Calculations on PbInCrF6 (P-31c) with r2SCAN+U yield an energy separation between the spin-up and spin-down valence band maxima of 0.19 eV and a spin splitting between the conduction band edges of 0.17 eV.

Calculations on monoclinic Tl3V2Cl9 (Cm, no. 8) with r2SCAN+U+rVV10 yield an energy separation between the spin-up and spin-down valence band maxima of 0.11 eV and a spin splitting between the conduction band edges of 0.03 eV.

Calculations on triclinic AgNpO2(SeO3) (P-1, no. 2) with r2SCAN+U yield an energy separation between the spin-up and spin-down valence band maxima of 0.12 eV and a spin splitting between the conduction band edges of 0.37 eV.

Calculations on triclinic Ni(NH2SO3)2·4H2O (P-1, no. 2) with r2SCAN+U+rVV10 yield an energy separation between the spin-up and spin-down valence band maxima of 0.62 eV and a spin splitting between the conduction band edges of 0.76 eV.

With r2SCAN+U+rVV10, we obtain for trigonal CsCr2Cl6 (P-31m, no. 162) an energy separation between the spin-up and spin-down valence band maxima of 2.84 eV and a spin splitting between the conduction band edges of 2.15 eV.

With r2SCAN+rVV10, we obtain for rhombohedral Na3GdBr3Cl3 (R3, no. 146) an energy separation between the spin-up and spin-down valence band maxima of 0.05 eV and a spin splitting between the conduction band edges of 1.19 eV.

With r2SCAN+U, we obtain for triclinic Tb2CuGe4O12 (P-1, no. 2) an energy separation between the spin-up and spin-down valence band maxima of 0.18 eV and a spin splitting between the conduction band edges of 1.11 eV.

With r2SCAN+U, we obtain for monoclinic Sr5Ca3Mn7TiO24 (Cm, no. 8) an energy separation between the spin-up and spin-down valence band maxima of 0.05 eV and a spin splitting between the conduction band edges of 0.00 eV.

Calculations on SrNi(SO4)2 (R-3) with r2SCAN+U yield an energy separation between the spin-up and spin-down valence band maxima of 0.27 eV and a spin splitting between the conduction band edges of 1.87 eV.

With r2SCAN+U, we obtain for tetragonal Nd2Mo2O7 (I4_1/a, no. 88) an energy separation between the spin-up and spin-down valence band maxima of 2.08 eV and a spin splitting between the conduction band edges of 1.33 eV.